SnBr2I2 (space group C2/c, No. 15) by PET-OMAD-S+D3(BJ) (machine-learned potential) => unit cell volume 709.4 Å³, number of formula units Z 4
B4 zinc oxide by WC => cell volume V 46.81 Å³, number of formula units Z 2, volume per atom 11.70 Å³
A-type praseodymium(III) oxide (space group P-3m1, No. 164) by MACE-MPA-0 (a learned potential that was trained on PBE), at its own relaxed structure and not DFT's => volume of the conventional unit cell 80.25 Å³, number of atoms in the cell 5
Ba3P3O10Cl (space group Pca21) by r2SCAN+D3 => conventional cell volume (68 atoms) 1118 Å³
Nb3SbS6 (space group P-6m2) by r2SCAN+rVV10 => unit cell volume 1661 Å³, number of atoms in the cell 80
Al4(P2S6)3 (space group C2, No. 5) by r2SCAN+rVV10 => volume of the unit cell 1144 Å³, number of atoms in the cell 56
Ba2Np3Se8 (space group C2/m, No. 12) by r2SCAN+rVV10 => volume of the conventional unit cell (Z = 2) 890.2 Å³
InGa2AuSb4 (space group Pmm2) by PET-OMat-S (machine-learned potential) => volume of the conventional unit cell 252.0 Å³, number of formula units Z 1
Zn3Cd (space group Pm-3m, No. 221) by r²SCAN => volume of the conventional unit cell (4 atoms) 65.04 Å³, volume per atom 16.26 Å³
Sr8(CN2)Te7 (space group R-3m, No. 166) by r2SCAN+rVV10 => unit-cell volume (hexagonal axes, 54 atoms) 1754 Å³, volume per atom 32.49 Å³
ZrNb2ReS8 (space group P3m1, No. 156) by HSE06+D3(BJ) => conventional cell volume (Z = 1) 222.8 Å³
Mg3Zr3Tl2 (space group Amm2) by LDA => unit cell volume (Z = 2) 336.4 Å³
ScZn2Ge (space group P4/mmm, No. 123) by r²SCAN => unit cell volume 65.28 Å³, number of atoms in the cell 4
ScBi2FeO6 (space group R3, No. 146) by SevenNet-l3i5 (machine-learned potential) => volume of the conventional unit cell (hexagonal axes, Z = 3) 403.4 Å³
La4CuAu2As8 (space group Cm) by r²SCAN => conventional cell volume (30 atoms) 702.6 Å³
Ba2SeS6 (space group P-1, No. 2) by r2SCAN+rVV10 => unit-cell volume 495.9 Å³, number of atoms in the cell 18